{"compound": "Cu3AuS2", "space_group": "No. 155", "method": "DFT (PBEsol)", "heat of formation [eV per atom]": -0.08}
{"compound": "Ba3Mg2Bi4", "space_group": "No. 12", "method": "hybrid DFT (HSE06)", "maximum absolute local magnetic moment on Bi (atomic-sphere integration) [μ_B]": 0.21}
{"compound": "Zr5Ge3N", "space_group": "No. 193", "system": "neutral Zr_Ge defect, 36-site supercell, all Δμ = 0 relative to the elemental phases", "method": "hybrid DFT (HSE06)", "remark": "doubtful: it includes the strain energy of another functional's geometry", "ΔE_f [eV]": 3.92}
{"compound": "MgCoBO4", "space_group": "No. 62", "system": "Al_Mg defect", "method": "r²SCAN with HSE06 band edges", "no. of unpaired e⁻ (charge +1)": 0.00, "no. of unpaired e⁻ (charge 0)": 1}
{"compound": "Pd6AgBi2", "space_group": "No. 12", "method": "DFT (r2SCAN)", "CIELAB lightness L*": 79, "CIE 1976 a* coordinate": 1, "CIELAB yellow-blue coordinate b*": 4, "chroma C*": 4}
{"compound": "SrGe2", "space_group": "No. 166", "method": "DFT (r2SCAN)", "average net Bader charge per Sr atom [e]": 1.34, "average net Bader charge per Ge atom [e]": -0.67}
{"compound": "BaCu2GeS4", "space_group": "No. 152", "system": "for T = 300 K", "method": "DFT (r2SCAN)", "force from third-order IFCs as % of that from second-order IFCs at classical thermal displacements": 21, "percentage contribution of four-phonon processes to the scattering of heat-carrying phonons": 8, "wave-like tunneling share of κ_L in percent": 11}
{"compound": "Sr4Cu2O7", "space_group": "No. 14", "system": "H_i defect", "method": "hybrid DFT (HSE06)", "(0/+1) donor level above the valence band [eV]": 1.14, "(0/+1) donor level below the conduction band [eV]": 1.03}
{"compound": "Hg11MoTe4S8", "space_group": "No. 1", "method": "r²SCAN+rVV10", "calculated band-gap energy [eV]": 0.00}
{"compound": "PdGeS3", "space_group": "No. 12", "system": "Ge_S defect, 4i position, fractional coordinates 0.42, 0, 0.71", "method": "r²SCAN+rVV10 with HSE06 band edges", "remark": "further charges may be stable", "(+1/+2) double donor level above the valence band [eV]": 0.62, "(+1/+2) double donor level below the conduction band [eV]": 1.60, "(0/+1) donor level above the valence band [eV]": 0.70, "(0/+1) donor level below the conduction band [eV]": 1.53, "(-1/0) acceptor level above the valence band [eV]": 1.65, "(-1/0) acceptor level below the conduction band [eV]": 0.57}
{"compound": "MgH2Se2O8", "space_group": "No. 14", "method": "DFT (r2SCAN)", "max. phonon frequency [cm^-1]": 3218, "highest zone-centre LO frequency [cm^-1]": 3218, "arithmetic mean of the phonon frequencies [cm^-1]": 603, "Debye characteristic temperature from the first moment of the phonon spectrum [K]": 1157, "width of the widest forbidden frequency range between phonon bands [cm^-1]": 1807, "zero-point energy [meV atom⁻¹]": 112.1}
{"compound": "Ba2Zn3Al", "space_group": "Cm", "method": "PET-MAD-S 1.6 (machine-learned potential)", "lowest zone-center optical phonon frequency (negative if imaginary) [cm^-1]": 51.47}